Ca₂MnVO₇ (Cm, #8) by r2SCAN+U and HSE06 (remark: signs depend on the cell's orientation) → piezoelectric strain coefficient d11 7.8 pC/N, piezoelectric strain coefficient d12 -1.7 pC/N, piezoelectric strain coefficient d13 -3.6 pC/N, piezoelectric strain coefficient d15 -3.6 pC/N, piezoelectric strain coefficient d24 1.8 pC/N, piezoelectric strain coefficient d26 -2.2 pC/N
MgHg₂Te₃ (Cc, #9) by r2SCAN+rVV10 and r2SCAN (remark: signs depend on the cell's orientation) → piezoelectric strain coefficient d11 2.0 pC/N, piezoelectric strain coefficient d12 -1.8 pC/N, piezoelectric strain coefficient d13 -0.1 pC/N, piezoelectric strain coefficient d15 3.9 pC/N, piezoelectric strain coefficient d24 6.9 pC/N, piezoelectric strain coefficient d26 -2.0 pC/N